Crystal; Space group; Case; Method; Remark; Highest optical phonon frequency at Γ [1/cm]
Mg3Zn3GeO8; C2/m; -; r²SCAN; without LO-TO splitting; 619
Zn₇Nb₆; R3̄m; -; r²SCAN; without LO-TO splitting; 298
barium iodate; C2/c; -; r2SCANh; without LO-TO splitting; 827
Ta₂ScLaO₈; C2; biaxially strained by -3% in the (100) plane; r²SCAN; without LO-TO splitting; 830
CdBaOSe; P6₃mc; biaxially strained by +0.75% in the (0001) plane; PBEsol; without LO-TO splitting; 497
Sn₂MoO₆; P4₂/mnm; -; PET-OMat-S (machine-learned potential); without LO-TO splitting; 693
CdScCsI₆; P312; -; r²SCAN; without LO-TO splitting; 215
PbAu₂Sb; P4/mmm; -; SevenNet-l3i5 (machine-learned potential); without LO-TO splitting; 97
Bi₂BaF₈; C2/m; -; r²SCAN; without LO-TO splitting; 420
Gd₂SrO₄; Pnma; -; PBEsol; without LO-TO splitting; 590
RuTiSr₂O₆; I4/m; -; r²SCAN; without LO-TO splitting; 805
C15 Laves phase Pd₂Ba; Fd3̄m; -; r²SCAN; without LO-TO splitting; 184
AlCr₄Mn; F4̄3m; -; PET-OMat-S (machine-learned potential); without LO-TO splitting; 392
Ba₂OTe; P4/nmm; in the unit cell of Sr₂OTe; PBEsol; "doubtful: two programs disagree under PBEsol; without LO-TO splitting"; 450
C12H12Ag2N8Zn; P-421c; -; r2SCAN+rVV10; without LO-TO splitting; 3261
FeLaGe₃; I4mm; -; PET-OMAD-S (machine-learned potential); without LO-TO splitting; 306